With DFT-r2SCAN, we obtain for AgBaGa₂Ir [P4/mmm, No. 123] an occupation n_5p per Ba atom of 5.9, a normalized first moment of the occupied Ba 5p projected density of states about E_F of -14.50 eV, an occupation n_5d per Ir atom of 8.1, a normalized first moment of the occupied Ir 5d projected density of states about E_F of -3.20 eV, an occupation n_4d per Ag atom of 9.9 and a normalized first moment of the occupied Ag 4d projected density of states about E_F of -4.83 eV.
With r2SCAN+U, we obtain for Bi₂CuO₄ (copper bismuth oxide) [I4cm, No. 108] an occupation n_2p per O atom of 5.0 and a band center ε_2p − E_VBM of occupied O states of -2.86 eV.
With r2SCAN+rVV10, we obtain for Pb4O2SBr2 [C2/m] an occupation n_6s per Pb atom of 1.9, a band center ε_6s − E_VBM of occupied Pb states of -6.46 eV, an occupation n_6p per Pb atom of 1.1, a band center ε_6p − E_VBM of occupied Pb states of -2.96 eV, an occupation n_2p per O atom of 4.9 and a band center ε_2p − E_VBM of occupied O states of -2.69 eV.
Calculations on Ba4PdTi2O10 [Cmce] with DFT-r2SCAN yield an occupation n_2p per O atom of 5.1 and a band center ε_2p − E_VBM of occupied O states of -2.16 eV.
Calculations on Au₅Ge [C2, No. 5] with DFT-r2SCAN yield an occupation n_5d per Au atom of 9.7, a normalized first moment of the occupied Au 5d projected density of states about E_F of -4.48 eV, an occupation n_4s per Ge atom of 1.8, a normalized first moment of the occupied Ge 4s projected density of states about E_F of -8.10 eV, an occupation n_4p per Ge atom of 2.8 and a normalized first moment of the occupied Ge 4p projected density of states about E_F of -4.30 eV.
Calculations on Ni3Rh2Ir2 [C2/m] with DFT-r2SCAN yield an occupation n_3d per Ni atom of 8.7, a normalized first moment of the occupied Ni 3d projected density of states about E_F of -2.09 eV, an occupation n_4d per Rh atom of 8.2, a normalized first moment of the occupied Rh 4d projected density of states about E_F of -3.32 eV, an occupation n_5d per Ir atom of 7.9 and a normalized first moment of the occupied Ir 5d projected density of states about E_F of -3.77 eV.
Calculations on B₄CeRe [Pbam, No. 55] with DFT-r2SCAN yield an occupation n_5d per Ce atom of 2.3, a normalized first moment of the occupied Ce 5d projected density of states about E_F of -4.02 eV, an occupation n_4f per Ce atom of 1.0, a normalized first moment of the occupied Ce 4f projected density of states about E_F of -1.13 eV, an occupation n_5d per Re atom of 5.6 and a normalized first moment of the occupied Re 5d projected density of states about E_F of -3.16 eV.
Calculations on Ga₄Ni₁₃Sc₆ [Im-3m, No. 229] with DFT-r2SCAN yield an occupation n_4p per Ga atom of 2.6 and a normalized first moment of the occupied Ga 4p projected density of states about E_F of -3.67 eV.
Calculations on GeLa₁₂Ni₆ [Im-3, No. 204] with DFT-r2SCAN yield an occupation n_4s per Ge atom of 1.5, a normalized first moment of the occupied Ge 4s projected density of states about E_F of -7.95 eV, an occupation n_4p per Ge atom of 3.0 and a normalized first moment of the occupied Ge 4p projected density of states about E_F of -1.76 eV.
With DFT-r2SCAN, we obtain for Pd2Cu2As [C2/c] an occupation n_4p per As atom of 3.6 and a normalized first moment of the occupied As 4p projected density of states about E_F of -5.04 eV.
With DFT-r2SCAN, we obtain for Hf5Sn2 [Cmcm] an occupation n_5d per Hf atom of 3.1, a normalized first moment of the occupied Hf 5d projected density of states about E_F of -1.77 eV, an occupation n_5s per Sn atom of 1.3, a normalized first moment of the occupied Sn 5s projected density of states about E_F of -8.18 eV, an occupation n_5p per Sn atom of 3.1 and a normalized first moment of the occupied Sn 5p projected density of states about E_F of -2.92 eV.
Calculations on Bi₅Ca₂In₅ [C2/m, No. 12] with r2SCAN+rVV10 yield an occupation n_5s per In atom of 1.4, a normalized first moment of the occupied In 5s projected density of states about E_F of -4.94 eV, an occupation n_5p per In atom of 1.9, an occupation n_6s per Bi atom of 1.8, a normalized first moment of the occupied Bi 6s projected density of states about E_F of -10.67 eV and an occupation n_6p per Bi atom of 3.3.
With DFT-r2SCAN, we obtain for Al₂Ni₃Ti [P-3m1, No. 164] an occupation n_3d per Ti atom of 2.9, a normalized first moment of the occupied Ti 3d projected density of states about E_F of -2.64 eV, an occupation n_3d per Ni atom of 8.9, a normalized first moment of the occupied Ni 3d projected density of states about E_F of -2.44 eV, an occupation n_3p per Al atom of 2.6 and a normalized first moment of the occupied Al 3p projected density of states about E_F of -4.01 eV.
Calculations on Al₂Cr₃V [P4mm, No. 99] with DFT-r2SCAN yield an occupation n_3d per V atom of 4.0, a normalized first moment of the occupied V 3d projected density of states about E_F of -1.53 eV, an occupation n_3d per Cr atom of 5.1, a normalized first moment of the occupied Cr 3d projected density of states about E_F of -2.10 eV, an occupation n_3p per Al atom of 2.4 and a normalized first moment of the occupied Al 3p projected density of states about E_F of -3.20 eV.
With DFT-r2SCAN, we obtain for In₅Rh₂Y₄ [P2/m, No. 10] an occupation n_4d per Y atom of 2.0, a normalized first moment of the occupied Y 4d projected density of states about E_F of -2.21 eV, an occupation n_4d per Rh atom of 8.4, a normalized first moment of the occupied Rh 4d projected density of states about E_F of -2.44 eV, an occupation n_5s per In atom of 1.1 and a normalized first moment of the occupied In 5s projected density of states about E_F of -5.59 eV.
Calculations on Au₄YZn₃ [R-3m, No. 166] with DFT-r2SCAN yield an occupation n_4d per Y atom of 2.2, a normalized first moment of the occupied Y 4d projected density of states about E_F of -2.55 eV, an occupation n_5d per Au atom of 9.7, a normalized first moment of the occupied Au 5d projected density of states about E_F of -4.96 eV, an occupation n_3d per Zn atom of 10 and a normalized first moment of the occupied Zn 3d projected density of states about E_F of -7.70 eV.